DFT results

[PET-MAD-S 1.6 (machine-learned potential)] V2AlC MAX phase (P63/mmc), -3% [11-20] uniaxial strain: energy difference ΔE with respect to the unstrained lattice = 10.79 meV/atom, uniaxial stress (tension positive) = -10.05 GPa
[SevenNet-0 (machine-learned potential)] Ga3AlPAs3 (Pmm2), +1.5% biaxial strain in the (001) plane: energy difference ΔE with respect to the unstrained lattice = 2.997 meV/atom, direction-averaged in-plane stress σip (positive for tension) = 1.383 GPa
[rVV10] CSe2 (P42/mnm), applied [110]–[001] shear of +1.5%: energy difference ΔE with respect to the unstrained lattice = 0.066 meV/atom, τ = 0.048 GPa
[PBEsol] La3Cu3Bi4 (I-43d), +2% [110] uniaxial strain: energy difference ΔE with respect to the unstrained lattice = 3.411 meV/atom, uniaxial stress (tension positive) = 2.205 GPa
[PBEsol] B20 CoSi, +2.4% [110] uniaxial strain: energy difference ΔE with respect to the unstrained lattice = 5.865 meV/atom, uniaxial stress (tension positive) = 7.296 GPa
[MACE-MPA-0 (machine-learned potential)] RuIn3 (P42/mnm), -1.6% [100] uniaxial strain: energy difference ΔE with respect to the unstrained lattice = 2.128 meV/atom, uniaxial stress (tension positive) = -1.850 GPa
[r2SCAN+D3(BJ)] BiSb3S2Se2Te2 (Pm), -1.2% uniaxial strain along [100]: energy difference ΔE with respect to the unstrained lattice = 0.839 meV/atom, uniaxial stress (tension positive) = -0.745 GPa
[LDA] InVO4 (Cmcm), -1.5% biaxial strain in the (100) plane: energy difference ΔE with respect to the unstrained lattice = 2.125 meV/atom, direction-averaged in-plane stress σip (positive for tension) = -1.699 GPa
[Tersoff (force field)] C3Si (Pmma), biaxially strained by +4.5% in the (001) plane (remark: doubtful: it relaxed to a cell whose proportions differ from the given one's by over 8%): energy difference ΔE with respect to the unstrained lattice = 210.6 meV/atom, direction-averaged in-plane stress σip (positive for tension) = 50.68 GPa
[PBEsol] Sb3AlNAs3 (Cm), biaxially strained by -3% in the (001) plane: energy difference ΔE with respect to the unstrained lattice = 10.45 meV/atom, direction-averaged in-plane stress σip (positive for tension) = -2.458 GPa
[PBEsol] B5N2P2As (I-4m2), -1% [001] uniaxial strain: energy difference ΔE with respect to the unstrained lattice = 1.191 meV/atom, uniaxial stress (tension positive) = -3.845 GPa
[PBEsol] ordered Mg0.2Zn0.8Se0.4Te0.6 (R3m), +1% [1-100] uniaxial strain: energy difference ΔE with respect to the unstrained lattice = 0.500 meV/atom, uniaxial stress (tension positive) = 0.605 GPa